crystal, space group, system, theory, remark, result
PtS, "P42/m, tetragonal", +0.75% (001) biaxial strain, SevenNet-l3i5 (machine-learned potential), -, lowest optical phonon at the zone centre (negative if imaginary) 71.58 cm⁻¹
SrAgP, "P63/mmc, hexagonal", -, DFT-r2SCAN, -, mean Bader charge (Sr) 1.45 e; mean Bader charge (Ag) -0.21 e; mean Bader charge (P) -1.25 e
MoAl4, "Cm, monoclinic", "bismuth-on-aluminum substitution (site 4 of 7), 1 of 24 replaced", DFT-HSE06, -, substitution energy 1.17 eV
SnSi5, "R32, rhombohedral", -, GAM, without LO-TO splitting, highest zone-center phonon frequency 490 cm-1
ordered PtIn0.2Al0.8, "P4/mmm, tetragonal", with the lattice vectors of Rh5InAl4, DFT (LDA), -, density of states within about 0.2 eV of the Fermi level 0.303 states/eV per atom
Mg6GeO8, "Fm-3m, cubic", magnesium on the germanium site, r2SCAN with HSE06 band edges, further charges may be stable, unpaired electrons (charge -1) 1; unpaired electrons (charge -2) 0.00
film of lead sulfide (100) (Fm-3m) on Ca4As2O(001) (I4/mmm), -, -, r2SCAN+rVV10, -, work of separation 0.666 J/m²; shortest distance across 2.78 Å; interface dipole 0.664 eV
chalcopyrite-type BeSiP2, -, -, DFT-r2SCAN, -, highest mode slope 8.4 cm-1/GPa; highest mode Gruneisen parameter 1.40; least Gruneisen parameter of modes from 50 cm-1 -0.69; bulk modulus 100 GPa
Rh3Te4, "C2/m, monoclinic", -, DFT-r2SCAN, -, mean distance from the Rh site to its first shell of neighbours 2.910 Å
film of hafnium oxide (10-1) (P21/c) on molybdenum(110) (Im-3m), -, -, r2SCAN+rVV10, this method missed its lab check, electronic permittivity of the film along the normal 4.43
(11-20) PdCo2NiGe2 surface, "P3m1, trigonal", 8.0 Å thick film, EV93, -, work function 4.17 eV
Rh4Ge3P, "Pm, monoclinic", -, DFT-r2SCAN, -, mean Bader basin volume (Rh) 15.9 Å³; mean Bader basin volume (Ge) 13.6 Å³; mean Bader basin volume (P) 13.9 Å³
La2MnGaO6, P21/c, at 300 K, r2SCAN+U, -, lattice thermal conductivity (a) 4.7 W/(m K); lattice thermal conductivity (b) 4.1 W/(m K); lattice thermal conductivity (c) 4.3 W/(m K)
CaTiIr2Si, "I-4m2, tetragonal", -, DFT-r2SCAN, -, elastic constant (C11) 169 GPa; elastic constant (C12) 127 GPa; elastic constant (C13) 128 GPa; elastic constant (C33) 228 GPa; elastic constant (C44) 37.7 GPa; elastic constant (C66) 65.3 GPa
HfZr3O8, P1, interstitial H, r2SCAN with HSE06 band edges, -, transition level above valence band (+1/-1) 3.88 eV; transition level below conduction band (+1/-1) 1.66 eV
CaPd7Ge2, I4/mmm, -, DFT-r2SCAN, -, interband ε2 (3 eV) 11; interband ε2 (5 eV) 6.0
La2Co2Si, C2/c, -, DFT-r2SCAN, -, states at the Fermi level 0.30 per eV per atom
LiSrCrF6, "P312, trigonal", -, DFT-HSE06, -, sizes of the largest moments within atomic spheres (Cr) 2.43 μB
CrF3·9H2O, "R3, rhombohedral", -, r2SCAN+U+rVV10, -, site moments (Cr) 2.43 μB
Y2ScRh5Si2, "P4/mbm, tetragonal", -, DFT-r2SCAN, -, field gradient Vzz (Y) -4.36 ×10²¹ V/m²; field gradient's asymmetry (Y) 0.97; field gradient Vzz (Sc) -0.37 ×10²¹ V/m²; field gradient's asymmetry (Sc) 0.00; quadrupole coupling size (Sc) 1.98 MHz; highest NQR line (Sc) 0.423 MHz
LiH2I, "P21/m, monoclinic", -, r2SCAN+D4, -, volume 19.8 Å³/atom
Cd3BeTe4, I-42m, -, r2SCAN+rVV10, without LO-TO splitting, highest zone-center phonon frequency 419 cm-1
ScIn(BO3)2, "R-3, rhombohedral", hydrogen at an interstitial site, DFT-r2SCAN, -, binding energy of one added H atom -2.69 eV; volume that one added H atom takes up 13.0 Å³; change of the cell's net moment with one H atom added 1 μB
ZnVAlO4, "Imma, orthorhombic", ferromagnetic (110) planes stacked antiferromagnetically, DFT-PBEsol, -, volume 9.9 Å³/atom